crystal & symmetry & functional & result \\
\hline
Al2SnO(BO3)2 & #155 & r2SCAN meta-GGA & aluminum 3p occupation number per atom 0.7; occupied Al 3p band centre relative to the VBM -4.24 eV; tin 5s occupation number per atom 1.9; occupied Sn 5s band centre relative to the VBM -3.42 eV; tin 5p occupation number per atom 0.8; occupied Sn 5p band centre relative to the VBM -3.90 eV \\
Sc4Ru3Ag & R-3m & r2SCAN meta-GGA & scandium 3d occupation number per atom 1.8; mean energy of the filled scandium 3d states measured from the Fermi level -1.89 eV; ruthenium 4d occupation number per atom 7.6; mean energy of the filled ruthenium 4d states measured from the Fermi level -1.82 eV; silver 4d occupation number per atom 9.7; mean energy of the filled silver 4d states measured from the Fermi level -5.58 eV \\